DFT results

Experimentally, ZnTm (Pm-3m) has a C44 of 52.2 GPa (300 K). rVV10 predicts that cubic ZnTm in Pm-3m has a second-order elastic constant C33 of 94.4 GPa, a second-order elastic constant C44 of 45.7 GPa and a second-order elastic constant C66 of 45.7 GPa.
r²SCAN+rVV10 predicts that rhombohedral CeLa3Cs3S8 in R-3m has a volume of 33.8 A^3/atom.
r²SCAN with spin–orbit coupling gives electrons in AgCu3In4Te8 in P1 (remark: The undoped crystal's own electrons and holes change the coefficient by 10 μV/K or more up to 10¹⁸ per cm³ at 600 K and up to 10¹⁸ at 900 K, and the second set's often at heavier doping and lower temperature too. Those values hang on the gap, and on giving electrons and holes the same relaxation time. r2SCAN usually makes a gap too narrow. HSE06 gives these bands a gap of 0.75 eV) a maximum PF/τ at 300 K with a Seebeck coefficient of at least 100 μV/K in magnitude of 0.77 ×10¹⁰ W/(m K² s) and a maximum PF/τ at 600 K with a Seebeck coefficient of at least 100 μV/K in magnitude of 11 ×10¹⁰ W/(m K² s).
r²SCAN predicts that tetragonal Ga5CuSe8 in P-42m has an effective mass of conduction electrons within the a–b plane of 0.16 m_0 and a conduction-band effective mass along c of 0.18 m_0.
the study of adsorption in HSE06+D4 (starting from r²SCAN's structures) predicts that a monoclinic Ti5HfN6(131) slab in C2/m has an energy change on hydrogen adsorption using the HSE06 hybrid functional with Grimme's D4 dispersion of -0.38 eV, an energy change on chlorine adsorption using the HSE06 hybrid functional with Grimme's D4 dispersion of -2.50 eV and a HSE06-D4 adsorption energy of H relative to that of Cl of 2.12 eV.
r²SCAN predicts that Na2Sr3NpO6 in C2/m has a volume of 15.6 A^3/atom.
r²SCAN+rVV10 gives InZr4Te8 in R-3m an imaginary part of the interband dielectric function at 3 eV of 7.1 and an imaginary part of the interband dielectric function at 5 eV of 9.6.
r²SCAN+rVV10 gives La2Zr2O7(110) grown on ZnSnP2(110) a separation work of 0.83 J/m², a closest atomic contact across the interface of 1.69 Å and an interface dipole (ID) of -1.92 eV.
r²SCAN with spin–orbit coupling gives electrons in the conduction band of monoclinic ordered Sc0.125Ga0.875N in Cm a thermoelectric power at 300 K and a carrier density of 1e+18 cm⁻³ of -293 uV/K, a thermoelectric power at 300 K and a carrier density of 1e+19 cm⁻³ of -120 uV/K and a thermoelectric power at 300 K and a carrier density of 1e+20 cm⁻³ of -32 uV/K.
r²SCAN gives Ti2MnFeIr2Ga2 in P-4m2 a total DOS at the Fermi energy calculated with SOC of 0.43 per eV per atom.
r²SCAN+rVV10 gives monoclinic Nb2AuTe4 in C2/m an imaginary part of the interband dielectric function at 3 eV of 15 and an imaginary part of the interband dielectric function at 5 eV of 11.
r²SCAN predicts that hexagonal Ni7La2 in P63/mmc has a bulk modulus of 131 GPa.
r²SCAN+U+rVV10 gives monoclinic VAg3Cl7 in Cm an electron density-of-states effective mass of 4.2 m_0, a CB effective density of states at 300 K of 2.2e+20 cm⁻³, an energy difference from the first conduction band to the next with the same spin of 0.12 eV, an E_CBM(opposite spin) − E_CBM of 1.24 eV, a m_h of 3.3 m_0 and a hole density-of-states effective mass of 6.2 m_0.
r²SCAN gives Pd incorporated on the Pt sublattice in orthorhombic Ga3PtZr4 in Pmm2 (1/4 substitution) a DOS within ~0.4 eV of E_F of 0.653 states/eV per atom.
r²SCAN predicts that hexagonal BaLiC12 in P6/mmm has a formation energy per atom of -0.09 eV atom⁻¹.
r²SCAN+rVV10 predicts that CuPuOS in P4/nmm has a volume of 15.5 A^3/atom.
r²SCAN+rVV10 predicts that SnGe3S4 in Pm (+2.4% biaxial strain in the (001) plane, other dimensions held) has a lowest zone-centre optic mode frequency (negative when imaginary) of 44.37 cm^-1.
r²SCAN gives orthorhombic IrFeV6 in Amm2 a magnitude of the V spin magnetic moment with spin-orbit coupling of 0.57 μB, a magnitude of the Fe spin magnetic moment with spin-orbit coupling of 1.87 μB and a spin contribution to the total magnetic moment with SOC of 0.80 μB per formula unit.
r²SCAN predicts that tetragonal VTa5Sb2 in P-4m2 has an imaginary part of the interband dielectric function at 3 eV of 21 and an imaginary part of the interband dielectric function at 5 eV of 13.
r²SCAN with HSE06's shift predicts that a-ZnSiInGaOx (Zn:Si:In:Ga = 56:24:12:8) (remark: a learned potential made the glass) has a refractive index (633 nm) of 1.840.
PET-OMAD-S (machine-learned potential) predicts that monoclinic WNbTa4 in C2/m has a lowest zone-centre optic mode frequency (negative when imaginary) of 94.17 cm^-1.
MACE-MPA-0 (machine-learned potential) gives trigonal Ta3NaRb2O9 in P-3m1 a formation energy per atom of -2.74 eV atom⁻¹.
r²SCANh predicts that InSb31O48 in P1 has a D_calc of 5.68 g/cm3.
r²SCAN predicts that double perovskite WMgSr2O6 in I4/m has a Fröhlich coupling constant α for electrons of 3.59, a stabilisation energy of the electron polaron of 256 meV, a polaron effective mass m*_p (electron) of 3.8 m_0 and an average LO phonon energy of 68 meV.